| Crystal | Space group | Case | Method | Remark | Result | experiment |
|---|---|---|---|---|---|---|
| orthorhombic FeTi₃B₇ | Cmcm | - | r2SCAN | - | density of states at the Fermi energy 0.33 per eV per atom | - |
| monoclinic MnZnO₃ | C2/m | - | r2SCAN+U | - | calculated direct band gap 2.24 eV | - |
| tetragonal HgPd₃ | I4/mmm | - | PBEsol | without LO-TO splitting | highest optical phonon frequency at Γ 198 1/cm | - |
| TiO₂ (101) [P4₂/mnm] with a CaSnO₃ (0001) [R3̄] overlayer | - | - | r2SCAN+rVV10 | - | ideal work of separation (W_sep) 0.683 J/m^2; shortest interatomic distance across the interface 2.46 Å; interfacial dipole energy -1.05 eV | - |
| triclinic Pr₅Si₂O₁₇Se₃F | P1̄ | Si-site vacancy, site 2i at 0.12 0.72 0.38 | r2SCAN with HSE06 band edges | 4f levels left out | (-2/-4) CTL above the VBM 2.97 eV; (-2/-4) CTL below the CBM 2.61 eV | - |
| orthorhombic GaSm₃O₆ | Cmc2₁ | - | r2SCAN, static, by perturbation theory | - | largest static nonlinear optical coefficient d for parallel polarisations 2.18 pm/V; static Kurtz–Perry effective NLO coefficient dKP 1.29 pm/V | - |
| monoclinic MoO₃ | Pc | - | r2SCAN | - | total (electronic + ionic) dielectric constant 20.3 | MoO3 (phase not stated): static permittivity = 12 (77 K, at 10 kHz) |
| monoclinic MnCu₂GeTe₂S₂ | C2 | - | HSE06 | - | calculated energy gap 1.29 eV | - |